| Crystal | Space group | System | Theory | Remark | Result |
|---|---|---|---|---|---|
| La2Mg2Co15 | R-3m, #166 | - | DFT-r2SCAN | - | energy of formation 0.06 eV/atom |
| BiAs3S6 | P21/m | electrons | HSE06 with spin–orbit coupling | - | Seebeck coefficient at 600 K (doping 1e+18 per cm³) -566 μV/K; Seebeck coefficient at 600 K (doping 1e+19 per cm³) -368 μV/K; Seebeck coefficient at 600 K (doping 1e+20 per cm³) -175 μV/K; Seebeck coefficient at 600 K (doping 1e+21 per cm³) -57 μV/K |
| Ba2Sn (001) | Pnma, #62 | terminated by Ba over Sn | DFT-r2SCAN | - | tensile surface stress averaged over directions 0.1 N/m |
| Ba3Si6O9N4 | P3, #143 | - | DFT-HSE06 | - | computed band gap 6.05 eV |
| Li2ZrN2 | P-3m1, #164 | - | HSE06, on the structure from r2SCAN | - | electronic permittivity in HSE06 6.34 |
| BaVO3Cl | Pnma, #62 | - | DFT-r2SCAN | without LO-TO splitting | top optical phonon 1003 cm-1 |
| FrMn5Te8 | C2/m | - | r2SCAN+rVV10 | - | states at Fermi level with spin-orbit coupling 0.43 per eV per atom |
| Li2MnSnSe4 | I-4 | neutral Se vacancy, 32-atom cell | PBEsol+DMFT | - | largest lasting moment of a d shell in the paramagnet 4.822 μB; largest instantaneous moment of a d shell 4.841 μB |
| Y2Au2Pb | P42/mnm, #136 | - | DFT-r2SCAN | - | interband ε2 (3 eV) 11; interband ε2 (5 eV) 5.4 |
| Ra3Sb2S8 | P-3m1, #164 | - | r2SCAN+rVV10 | - | volume 29.7 Å³/atom |
| CaSn2O5 | Cmcm | - | DFT-r2SCAN | - | highest phonon frequency 749 cm-1; highest longitudinal phonon frequency at gamma 748 cm-1; mean phonon frequency 354 cm-1; Debye temperature of the mean phonon frequency 680 K; widest phonon gap 0 cm-1; zero point energy 65.9 meV/atom |
| SmN | Fm-3m, #225 | electron carriers | r2SCAN with spin–orbit coupling | The undoped crystal's own electrons and holes change the coefficient by 10 μV/K or more up to 10¹⁸ per cm³ at 300 K, up to 10¹⁹ at 600 K and up to 10²⁰ at 900 K, and the second set's often at heavier doping and lower temperature too. Those values hang on the gap, and on giving electrons and holes the same relaxation time. r2SCAN usually makes a gap too narrow. In the DFT code and without spin-orbit coupling, HSE06 gives these bands a gap of 0.65 eV | highest power factor over relaxation time (300 K) 7.7 ×10¹⁰ W/(m K² s); highest power factor over relaxation time (600 K) 20 ×10¹⁰ W/(m K² s); highest power factor over relaxation time (900 K) 36 ×10¹⁰ W/(m K² s) |